Calculated properties

According to PET-OMAD-S (machine-learned potential), InGaN$_2$ [Cm] has a unit cell volume of 213.8 Å³ and a number of formula units Z of 4.

According to DFT (r2SCAN), V$_4$GaGe [P4/mmm] has a unit-cell volume (Z = 1) of 81.47 Å³.

According to DFT (PBE), zinc-blende SnC [F-43m] has a unit cell volume of 132.5 Å³ and a number of atoms in the cell of 8.

According to DFT (PBE), Zn$_4$SeO$_3$ [P$\bar{4}$3m] has a unit-cell volume (8 atoms) of 117.0 Å³ and a volume per atom of 14.63 Å³.

At the DFT (r2SCAN) level, RbV$_{16}$S$_4$ [Cmmm] shows a volume of the conventional unit cell of 658.1 Å³, a number of formula units Z of 2 and a volume per atom of 15.67 Å³.

At the SCAN level, InP shows a volume of the conventional unit cell (8 atoms) of 203.3 Å³.

According to PBE+D3(BJ), NbWS$_4$ [P$\bar{6}$m2] has a volume of the unit cell of 107.8 Å³ and a number of formula units Z of 1.

At the DFT (r2SCAN) level, Y3Cu3Sb4 [I-43d] shows a unit cell volume of 876.0 Å³, a number of atoms in the cell of 40 and a volume per atom of 21.90 Å³.